Computed values

r2SCAN+rVV10 run on CsK2PdO2 (Pnnm) finished: dNN(Pd–O) = 1.94 Å, dNN(K–O) = 2.56 Å, dNN(Cs–O) = 3.15 Å
r2SCAN+U run on BiMn2O5 (bismuth manganese oxide) (Pbam) finished: dNN(Mn–O) = 1.88 Å, dNN(Bi–O) = 2.29 Å
DFT-r2SCAN run on Ta2Ni3Si (tantalum nickel silicide) (P63/mmc) finished: dNN(Ni–Si) = 2.37 Å, dNN(Ta–Ni) = 2.75 Å
DFT-r2SCAN run on LaMg16Al12 intermetallic (R3m) finished: Al–Al nearest-neighbor distance = 2.66 Å, dNN(Mg–Al) = 2.79 Å, Mg–Mg nearest-neighbor distance = 3.04 Å, dNN(La–Mg) = 3.12 Å
DFT-r2SCAN run on Gd3AgSiS7 (P63) finished: dNN(Si–S) = 2.10 Å, dNN(Ag–S) = 2.42 Å, dNN(Gd–S) = 2.81 Å
r2SCAN+rVV10 run on Ba4SrTe5 (I4/mmm) finished: dNN(Sr–Te) = 3.38 Å, dNN(Ba–Te) = 3.43 Å
DFT-r2SCAN run on Ba6Sr8Ni intermetallic (R-3) finished: dNN(Sr–Ni) = 2.99 Å, Sr–Sr nearest-neighbor distance = 4.23 Å, dNN(Ba–Sr) = 4.36 Å
DFT-r2SCAN run on Ca2ZrPt3Si4 (calcium zirconium platinum silicide) (P-4m2) finished: dNN(Pt–Si) = 2.43 Å, dNN(Zr–Si) = 2.66 Å, dNN(Ca–Si) = 3.15 Å
r2SCAN+U+rVV10 run on NaTi2I6 (sodium titanium iodide) (C2) finished: dNN(Ti–I) = 2.82 Å, dNN(Na–I) = 3.15 Å
DFT-r2SCAN run on YPtAl6 intermetallic (P4/mmm) finished: Al–Al nearest-neighbor distance = 2.48 Å, dNN(Pt–Al) = 2.54 Å, dNN(Y–Al) = 3.21 Å
r2SCAN+rVV10 run on Ra2SrBi2 intermetallic (Cmc21) finished: dNN(Sr–Bi) = 3.27 Å, dNN(Ra–Bi) = 3.61 Å
DFT-r2SCAN run on Na3InV2O8 (sodium indium vanadium oxide) (C2/m) finished: dNN(V–O) = 1.65 Å, dNN(In–O) = 2.15 Å, dNN(Na–O) = 2.25 Å
DFT-r2SCAN run on Mg2NiPt intermetallic (I4/mmm) finished: dNN(Mg–Ni) = 2.68 Å, dNN(Mg–Pt) = 2.68 Å
r2SCAN+rVV10 run on Ag3IrCl7 (silver iridium chloride) (Cm) finished: dNN(Ir–Cl) = 2.31 Å, dNN(Ag–Cl) = 2.48 Å
DFT-r2SCAN run on Ba2Ir3PtSn4 intermetallic (P-4m2) finished: dNN(Ir–Sn) = 2.69 Å, dNN(Pt–Sn) = 2.69 Å, dNN(Ba–Ir) = 3.52 Å
r2SCAN+rVV10 run on Tl3CrNp3Se8 (thallium chromium neptunium selenide) (R-3m) finished: dNN(Cr–Se) = 2.65 Å, dNN(Np–Se) = 2.88 Å, dNN(Tl–Se) = 3.25 Å